Simulation summary

compound  space group  case  method  remark  result
RuRhAlSi  F-43m  Mössbauer hyperfine parameters of 99Ru  r²SCAN  -  isomer shift against Ru metal (Ru) -0.50 mm/s; quadrupole coupling (Ru) 0.00 mm/s
Ca2SeS  R-3m  -  r²SCAN  -  band gap's slope at 300 K (by thermal expansion) 0.11 meV/K; band gap's zero point shift (by thermal expansion) 16 meV; band gap's shift at 300 K (by thermal expansion) 38 meV
w-aluminium nitride  -  beryllium replacing aluminum complexed with yttrium replacing aluminum  HSE06  the host may rearrange around Be_Al–Y_Al(+1)  binding energy (positive if they attract) (Be_Al(0) + Y_Al(+1) → Be_Al–Y_Al(+1)) 0.49 eV
Mg4Cu3In  P4/mmm  -  GGA-PBEsol  -  lowest optical phonon at the zone centre (negative if imaginary) 48.39 cm⁻¹
Zr2RuRh  P4/mmm  -  r²SCAN  -  wavelength (dip in reflectance) 470 nm; reflectance (dip in reflectance) 43 %
bismuth oxysulphide (Bi2O2S)  Pnnm  at p = 16 GPa  PET-OMAD-S+D3(BJ) (machine-learned potential)  -  volume 15 Å³ per atom
CaAlIrO6  P-31c  -  r²SCAN  -  electrons per atom (filled shells, Al 3p) 0.6; band centre from the Fermi level (filled shells, Al 3p) -4.55 eV; electrons per atom (filled shells, Ir 5d) 5.9; band centre from the Fermi level (filled shells, Ir 5d) -5.55 eV; electrons per atom (filled shells, O 2p) 4.9; band centre from the Fermi level (filled shells, O 2p) -3.08 eV
MgHf5Pd6  Immm  -  r²SCAN  -  plasma frequency 3.67 eV; rms Fermi velocity 3.55 ×10⁵ m/s; resistivity times mean free path 14.4 ×10⁻¹⁶ Ω m²; lowest plasma frequency 2.73 eV; highest plasma frequency 4.33 eV; resistivity times mean free path along best axis 11.0 ×10⁻¹⁶ Ω m²
Pt2Bi3Sb  P21  -  r²SCAN  -  shear modulus 40 GPa; Young's modulus 107 GPa
ZnHfF6  R-3  -  r²SCAN  -  electrons per atom (filled shells, Zn 3d) 10; band centre from the valence band top (filled shells, Zn 3d) -2.14 eV; electrons per atom (filled shells, Hf 5d) 1.4; band centre from the valence band top (filled shells, Hf 5d) -3.08 eV; electrons per atom (filled shells, F 2p) 5.6; band centre from the valence band top (filled shells, F 2p) -2.19 eV
KNa2BiBr6  R3  -  r²SCAN+rVV10  -  mean Bader charge (K) 0.85 e; mean Bader charge (Na) 0.87 e; mean Bader charge (Bi) 1.55 e; mean Bader charge (Br) -0.69 e
melilite-type K2CoV2O7  -  -  r²SCAN+U and HSE06  -  largest shear thickness coupling k2 0.4 %; largest clamped film e31f 0.08 C/m²; largest harvesting figure 0.15 GPa
CsKSeF6  P312  -  PBEsol+D3(BJ)  -  mean electron mass 2.63 electron masses
RbSc5S8  C2/m  -  r²SCAN shifted to the HSE06 gap  -  refractive index at 589 nm (at 18° from c) 2.55; refractive index at 589 nm (at 32° from a) 2.64; refractive index at 589 nm (along b) 2.71
Zr2TiC3  P-3m1  -  phonons alone in r²SCAN, at 300 K  -  mean free path of electrons at 300 K in r2SCAN, with any correction for spin-orbit coupling 18.4 nm; phonon-limited resistivity at 300 K in r2SCAN, with any correction for spin-orbit coupling 17.46 μΩ cm
LaNi4Zn2  I4/mmm  neutral lanthanum antisite on the zinc site, 28 atoms per supercell, pure elements as reference  MACE-MPA-0 (machine-learned potential)  -  defect formation energy 1.3 eV